Computed values

Task: estimate the DFT-r2SCAN result for Ca3PdGa5 (P-62m).
Answer: V/N 21 Å3/atom

Task: estimate the vdW-DF3-opt2 result for HoPd4Au3 (Pmmm).
Answer: V/N 17 Å3/atom

Q: What does DFT-PBEsol give for SrAl2ZrO6 (R32) (at 4 GPa)?
A: The V/N is 10 Å3/atom.

Q: What does DFT-r2SCAN give for ordered Hf<sub>0.5</sub>Zr<sub>0.5</sub>O (P-6)?
A: The V/N is 13 Å3/atom.